DFT results

At the r²SCAN level, a dilute Cu dopant in iridium palladium boride IrPdB [Fdd2, orthorhombic] (remark: it replaces Pd) shows a solution energy E_sol at solute saturation of -0.16 eV and a volume change ΔV of -2.0 Å³ per solute atom.
At the r²SCAN level, a dilute O substitutional on B (OB) in tantalum boride Ta3B2 [P4/mbm, tetragonal] shows a solution energy E_sol at solute saturation of 2.78 eV and a volume change ΔV of 2.5 Å³ per solute atom.
According to r²SCAN, a dilute As dopant in barium nickel silicide BaNi2Si [Pmmn, orthorhombic] (remark: it replaces Si) has a solution energy E_sol at solute saturation of 1.28 eV and a volume change ΔV of 1.8 Å³ per solute atom.
According to r²SCAN, a dilute Sc dopant in beta1-Cu3Al (remark: it replaces Al) has a solution energy E_sol at solute saturation of 1.01 eV and a volume change ΔV of 7.1 Å³ per solute atom.
According to r²SCAN, a dilute Sn dopant in L12 Mn3Ge (remark: it replaces Ge) has a solution energy E_sol at solute saturation of 0.21 eV and a volume change ΔV of 10.3 Å³ per solute atom.
According to r²SCAN, a dilute Te dopant in Mn11Pd21 intermetallic [P4/mmm, tetragonal] (remark: it replaces Pd) has a solution energy E_sol at solute saturation of -0.37 eV and a volume change ΔV of 7.0 Å³ per solute atom.
At the r²SCAN level, a dilute Sr dopant in ZrCuSiP [P4/nmm, tetragonal] (remark: it replaces Zr) shows a solution energy E_sol at solute saturation of 2.47 eV and a volume change ΔV of 13.5 Å³ per solute atom.
At the r2SCAN+rVV10 level, a dilute Ba dopant in In4As3Se [I-42m, tetragonal] (remark: it replaces In) shows a solution energy E_sol at solute saturation of 1.62 eV and a volume change ΔV of 11.5 Å³ per solute atom.
According to r²SCAN, a dilute Cu solute in Ti2GaC MAX phase [P63/mmc] (remark: it replaces Ga) has a solution energy E_sol at solute saturation of 0.88 eV and a volume change ΔV of -2.4 Å³ per solute atom.
According to r²SCAN, a dilute Cu solute in V6C5 [P3112] (remark: it replaces V) has a solution energy E_sol at solute saturation of 2.46 eV and a volume change ΔV of 0.8 Å³ per solute atom.
At the r²SCAN level, a dilute As solute in Hf2PdSb3 [P-4m2] (remark: it replaces Pd) shows a solution energy E_sol at solute saturation of -0.40 eV and a volume change ΔV of 0.4 Å³ per solute atom.
At the r²SCAN level, a dilute B solute on Si's site in Y8Si11 [Imm2] shows a solution energy E_sol at solute saturation of 0.58 eV and a volume change ΔV of -8.3 Å³ per solute atom.
According to r²SCAN, a dilute O solute on N's site in Sc3GaN [Pm-3m] has a solution energy E_sol at solute saturation of 0.00 eV and a volume change ΔV of -1.8 Å³ per solute atom.
According to r²SCAN, a dilute Ir dopant in Ti8GeSi7 [P-1, triclinic] (remark: it replaces Ge) has a solution energy E_sol at solute saturation of 1.88 eV and a volume change ΔV of 4.0 Å³ per solute atom.
At the r²SCAN level, a dilute Mn dopant in kagome Fe3Sn2 (remark: it replaces Fe) shows a solution energy E_sol at solute saturation of 0.00 eV, a volume change ΔV of 1.5 Å³ per solute atom and a magnetic moment m of the solute of 3.2 Bohr magnetons.
According to r2SCAN+rVV10, a dilute N substitutional on C (NC) in Y2C electride has a solution energy E_sol at solute saturation of 0.14 eV and a volume change ΔV of -5.9 Å³ per solute atom.
According to r²SCAN, a dilute V dopant in manganese iron germanide MnFeGe [P-3m1, trigonal] (remark: it replaces Mn) has a solution energy E_sol at solute saturation of 0.10 eV, a volume change ΔV of -0.7 Å³ per solute atom and a magnetic moment m of the solute of -2.0 Bohr magnetons.
According to r²SCAN, a dilute Al solute in Ti3B4 [Immm] (remark: it replaces Ti) has a solution energy E_sol at solute saturation of 2.18 eV and a volume change ΔV of -1.5 Å³ per solute atom.
According to r²SCAN, a dilute Si dopant in SrCu4Sn2 intermetallic [I4/mcm, tetragonal] (remark: it replaces Sn) has a solution energy E_sol at solute saturation of 0.35 eV and a volume change ΔV of -10.3 Å³ per solute atom.
At the r2SCAN+rVV10 level, a dilute As dopant in bismuth selenide Bi3Se4 [R-3m, rhombohedral] (remark: it replaces Se) shows a solution energy E_sol at solute saturation of -0.37 eV and a volume change ΔV of -8.1 Å³ per solute atom.